r2SCAN predicts that MoRuSi (space group #216) has a conventional cell volume of 193.5 Å³ and a number of formula units Z of 4.
r2SCAN gives BeGa2Se4 (space group #82) a conventional cell volume of 313.5 Å³ and a number of atoms in the cell of 14.
r2SCAN+rVV10 predicts that Nd5B4C4S5 (space group #64) has a conventional cell volume (72 atoms) of 1176 Å³.
r2SCAN gives AcCuIn4 (space group Cmcm) a conventional cell volume (Z = 4) of 597.8 Å³.
r2SCAN predicts that B2 TiRu has a conventional cell volume of 28.92 Å³ and a number of atoms in the cell of 2.
r2SCAN predicts that Hf2TaRe3 (space group #212) has a conventional cell volume of 425.3 Å³, a number of atoms in the cell of 24 and a volume per atom of 17.72 Å³.
r2SCAN predicts that Sr4O2(SO4)S (space group #21) has a conventional cell volume (24 atoms) of 460.6 Å³.
r2SCAN gives Ba2C3 (space group Pnnm) a conventional cell volume of 234.1 Å³ and a number of atoms in the cell of 10.
r2SCAN+rVV10 gives Ca2Ag2Sn2Te5 (space group #164) a conventional cell volume of 328.6 Å³, a number of atoms in the cell of 11 and a volume per atom of 29.87 Å³.
MEAM (force field) predicts that Mn5Co (space group #189) has a conventional cell volume (Z = 1) of 72.42 Å³.
HSE06 predicts that ordered Zn0.75Hg0.25Se (space group #8) has a conventional cell volume of 394.6 Å³ and a number of atoms in the cell of 16.
SevenNet-0 (machine-learned potential) gives LaNb2Ru3 (space group #123) a conventional cell volume of 108.2 Å³, a number of atoms in the cell of 6 and a volume per atom of 18.04 Å³.